Simulation summary

r²SCAN predicts that NaScS2O8 in #164 has a lowest zone-center optical phonon frequency (negative if imaginary) of -28.78 cm-1, a mean high-frequency relative permittivity of 2.700, a direction-averaged n(0) of 1.643 and a birefringence Δn (n_e − n_o) of -0.035. Measurements on NaScS2O8 (β) find a refractive index of 1.569 (single crystal, at 589 nm, greatest principal value).
r²SCAN shifted to the HSE06 gap predicts that sodium lithium technetium oxide (Na3LiTcO5) in #2 has a static index of refraction (electronic only) of 2.16, an ε_inf of 4.69, a refractive index n (λ = 589 nm) of 2.09, a zero-frequency electronic birefringence Δn(0) of 0.154, a Δn(589 nm) of 1.589 and a direct optical absorption onset E_onset at 1 μm⁻¹ of 1.89 eV.
r²SCAN+rVV10 gives C18H19N in #5 an occupation n_2p per C atom of 2.9, a C 2p-band center vs. VBM (occupied states) of -4.39 eV, an occupation n_1s per H atom of 0.7, a H 1s-band center vs. VBM (occupied states) of -5.11 eV, an occupation n_2p per N atom of 3.6 and a N 2p-band center vs. VBM (occupied states) of -3.09 eV.
r²SCAN+rVV10 gives AgScSe2 in R3m a magnetization M of 0.00 μB per atom.